DFT results

monoclinic Pb2Br2ICl in Pm, monoclinic was studied in HSE (remark: doubtful: it includes the strain energy of another functional's geometry), where its ΔH_mix relative to PbBrI (P21/m) and PbBrCl (P21/m) equals 12.76 meV/atom.
Within r²SCAN+rVV10, C14H18N2O in P-1 is found to have a mh* (∥ a) of 1.6 m_e and a hole mass 6° off the (010) normal of 42 m_e.
TlUO3Cl in P21/m was studied in r²SCAN+rVV10, where its energy above the convex hull equals 14 meV/atom, its cohesive energy (E_coh) equals 5.59 eV per atom, its ρ_calc equals 7.26 g/cm³ and its DFT+SOC formation energy equals -2.541 eV per atom.
Within WC, Ca2ZnO3 in P-3m1 is found to have a directionally averaged hole effective mass (harmonic mean) of 0.888 m_e.
Within r²SCAN+U, KMn6(P3O10)(P2O7)2 in P21/m is found to have an energy separation to the next valence band of the same spin of 0.00 eV.
Within HSE, tetragonal CaNiO2 in P4/mmm, tetragonal (under 8 GPa pressure) (remark: doubtful) is found to have a magnetic moment of 0.00 μ_B/atom.
BaBe2(BO3)2 in Fddd was studied in r²SCAN, where its electron effective mass equals 0.52 m_e.
Within r²SCAN+rVV10, monoclinic K3Ca2PaSe6 in C2/m, monoclinic is found to have an electric field gradient (EFG) Vzz at calcium nuclei of 0.63 ×10²¹ V/m², an EFG asymmetry (Ca) of 0.12, a magnitude of the Ca quadrupole coupling constant of 0.622 MHz, a highest Ca NQR frequency of 0.133 MHz, an electric field gradient (EFG) Vzz at protactinium nuclei of 5.04 ×10²¹ V/m² and an EFG asymmetry (Pa) of 0.06.